Simulation summary

PET-MAD-S 1.6 (machine-learned potential) predicts that ordered Cs0.5Rb0.5NaSe0.5S0.5 (Amm2, orthorhombic) has a K0 of 22 GPa.
r2SCAN+U gives Mg4CdFe3P16O48 (P-1, triclinic) a K0 of 67 GPa.
DFT-r2SCAN gives TiSn3O8 (Cmmm, orthorhombic) a K0 of 214 GPa.
DFT-PBEsol predicts that LaAg2Au2 (Immm) has a K0 of 100 GPa.
DFT-PBEsol gives NaSr2TlCl6 (R3, rhombohedral) a K0 of 23 GPa.
DFT-r2SCAN predicts that MnCo2In2 (Immm, orthorhombic) has a K0 of 106 GPa.
DFT-r2SCAN gives Sr2Pt4Ga3Sn (P-4m2, tetragonal) a K0 of 104 GPa.
DFT-r2SCAN gives Mg3WON3 (Pm-3m) a K0 of 240 GPa.
DFT-r2SCAN gives Ca2Au3 (Immm, orthorhombic) a K0 of 68 GPa.
DFT-r2SCAN gives Y3Pt5 (P-62m) a K0 of 138 GPa.
DFT-r2SCAN gives Y2IrAu3Al4 (P-4m2, tetragonal) a K0 of 118 GPa.
r2SCAN+rVV10 predicts that LiAl3P2Te2 (P-4m2, tetragonal) has a K0 of 53 GPa.
DFT-r2SCAN predicts that Sc3RhInAl2Ge2 (Amm2, orthorhombic) has a K0 of 108 GPa.
DFT-r2SCAN gives LaIr3Al2 (P6/mmm) a K0 of 178 GPa.
DFT-r2SCAN gives Cs2RbLuF6 (Fm-3m, cubic) a K0 of 33 GPa.
DFT-r2SCAN predicts that Mn4Cu (I4/mmm) has a K0 of 92 GPa.